{"formula": "TaSiC2", "sg": "#115", "xc": "DFT-PBE", "unit cell volume [Å³]": 49.96, "number of formula units Z": 1}
{"formula": "As2S3", "sg": "P21/c", "xc": "HSE06+D3", "unit-cell volume (Z = 4) [Å³]": 435.6}
{"formula": "Na2Co3O6", "sg": "#12", "xc": "DFT-r2SCAN", "unit cell volume (22 atoms) [Å³]": 219.8}
{"formula": "SnGeSe2", "sg": "#123", "xc": "DFT-r2SCAN", "unit-cell volume [Å³]": 99.30, "number of formula units Z": 1}